{"formula": "AlHO₂", "sg": "R3m", "xc": "r2SCAN+rVV10", "unit cell volume (hexagonal axes, Z = 3) [Å³]": 93.60}
{"formula": "TiNbB2", "sg": "Pm", "xc": "SevenNet-l3i5 (machine-learned potential)", "unit cell volume (4 atoms) [Å³]": 44.36}
{"formula": "La₃Ni₂O₇", "sg": "I4/mmm", "xc": "MACE-MPA-0 (machine-learned potential)", "unit cell volume [Å³]": 305.8, "number of formula units Z": 2, "volume per atom [Å³]": 12.74}
{"formula": "AlB₂In₂N₅", "sg": "R3m", "xc": "DFT-PBEsol", "unit cell volume (hexagonal axes, Z = 3) [Å³]": 313.3}
{"formula": "Ge₂Si₅Sn₃", "sg": "Cm", "xc": "RPBE", "unit cell volume [Å³]": 521.4, "number of formula units Z": 2}
{"formula": "ordered MnP₀.₅As₀.₅", "sg": "Pmn2₁", "xc": "DFT-PBEsol", "unit cell volume [Å³]": 100.6, "number of atoms in the cell": 8}
{"formula": "Cl₇KMg₂Rb₂", "sg": "I4/mmm", "xc": "r2SCAN+rVV10", "unit cell volume [Å³]": 632.9, "number of atoms in the cell": 24}
{"formula": "SrCaS4", "sg": "P2/c", "xc": "SCAN+rVV10", "unit cell volume (12 atoms) [Å³]": 293.7}